When Ag₂Te₂S in No. 12 is calculated with r2SCAN+rVV10, the zz component of the S electric-field-gradient tensor in its principal axis system is 14.2 ×10²¹ V/m², the S-site field-gradient asymmetry parameter is 0.14, the abs(CQ) for S is 23.8 MHz and the highest pure quadrupole resonance frequency of sulfur is 11.9 MHz.
When K2AgU3Se8 in Cm is calculated with r2SCAN+rVV10, the saturation magnetization is 0.13 T and the spin polarisation P(EF) is 100 %.